First-principles data

[Boltzmann equation in r2SCAN+rVV10] rhombohedral Al3InAs4 (R3m, #160), temperature: 300: mean lattice thermal conductivity in r2SCAN with dispersion forces at 300 K = 26.5 W/(m K), lattice thermal conductivity in its worst direction at 300 K by the Boltzmann equation in r2SCAN = 14.09 W/(m K), ratio of the best direction's lattice thermal conductivity to the worst's at 300 K by the Boltzmann equation in r2SCAN = 2.32, mean width of the phonons, as a share of their frequency, at 300 K by the Boltzmann equation in r2SCAN = 0.44 %, share of the lattice thermal conductivity that is tunnelling between modes at 300 K by the Boltzmann equation in r2SCAN = 0.59 %